* BaAg9In2 (R-3m, #166): DFT (r2SCAN) field gradient Vzz (Ba) 0.95 ×10²¹ V/m², field gradient's asymmetry (Ba) 0.00, quadrupole coupling size (Ba) 5.43 MHz, highest NQR line (Ba) 2.72 MHz, field gradient Vzz (In) -3.04 ×10²¹ V/m², field gradient's asymmetry (In) 0.00
* Y2PdAgGa4 (Amm2, #38): DFT (r2SCAN) resistivity times mean free path along worst axis 34.7 ×10⁻¹⁶ Ω m²
* Al11O15N (P1), Si on Al's site, site 1a at 0.52 0.24 0.86, in the growth that favours it most: r2SCAN with HSE06 band edges formation energy with Fermi level in mid gap 0.26 eV
* Y5Ir2Sb (I4/mcm): DFT (r2SCAN) interband ε2 (0.5 eV) 52, interband ε2 (0.75 eV) 43, interband ε2 (1 eV) 28, interband ε2 (1.25 eV) 23, interband ε2 (1.5 eV) 21, interband ε2 (2 eV) 16
* a-Si40N40O20, point defect Cl(O): hybrid DFT (HSE06) (remark: this method missed its lab check in oxides; a learned potential made the glass; often inside a band) standard deviation over sites of the vertical level above valence band (charge 0 to -1) 0.49 eV
* SrSi2O5 (Cmce, #64): DFT (r2SCAN) Frohlich coupling (hole) 6.7, Frohlich coupling (electron) 2.3
* CrSeS (P-6m2, #187): r2SCAN+rVV10 bulk over shear modulus 1.77, longitudinal sound speed 3.80 km/s, transverse sound speed 2.16 km/s, mean sound speed 2.40 km/s, Debye temperature 270 K, minimum lattice thermal conductivity 0.64 W/(m K)
* VWNi8 (Pmmm, #47), superlattice period 1 + 1: DFT (r2SCAN) calculated band gap 0.0 eV
* Ba5(PO4)3Cl (P63/m): DFT (r2SCAN) electron Frohlich coupling 3.78, electron polaron binding 163 meV, mean longitudinal polar phonon 41 meV
* β-BiFeO3: hybrid DFT (HSE06) net moment 0.0 μB per atom [lab value: BiFeO3 (perovskite): saturation moment per atom = 0.01 μB (in a saturating field, 5 K, weak ferromagnetism of canted antiferromagnet, epitaxial film, SQUID magnetometry)]
* HfZrBiSb (P-6m2, #187): r2SCAN+rVV10 shear modulus 46.3 GPa, Young's modulus 120 GPa, Poisson ratio 0.30, density 9.92 g/cm³, hydrostatic bulk modulus 98.6 GPa, universal anisotropy index 2.0
* Sr3Ni2O5 (Immm, #71): r2SCAN+U elastic constant (C44) 87.9 GPa, elastic constant (C55) 55.0 GPa, elastic constant (C66) 63.4 GPa
* Y3Pd4 (R-3, #148): DFT (r2SCAN) plasma energy 2.9 eV, root mean square Fermi speed 0.43 ×10⁶ m/s, coupling weighted logarithmic mean phonon energy 9.0 meV, coupling weighted root mean square phonon energy 12 meV, lambda times mean square phonon energy 32 meV², phonon energy below which half of lambda lies 9.4 meV
* brannerite-type CdV2O6, point defect Ni(V): hybrid DFT (HSE06) transition level above valence band (+2/+1) 0.39 eV, transition level below conduction band (+2/+1) 3.29 eV, transition level above valence band (+1/0) 1.14 eV, transition level below conduction band (+1/0) 2.55 eV, transition level above valence band (-2/-3) 2.67 eV, transition level below conduction band (-2/-3) 1.02 eV
* CaZnGa2 (Cmcm, #63): DFT (r2SCAN) absorption of a small sphere in water (400 to 700 nm) 11 μm²/μm³, absorption of a small sphere in water (700 to 1350 nm) 4.0 μm²/μm³
* Li2Ba4Cd3P6 (Cmcm, #63): r2SCAN+rVV10 shifted to the HSE06 gap calculated onset above band gap 0.45 eV, onset of direct absorption at 10 per μm 2.12 eV, direct absorption at 589 nm 9.5 per μm, efficiency of an ideal solar cell 0.5 μm thick by direct absorption 21.1 %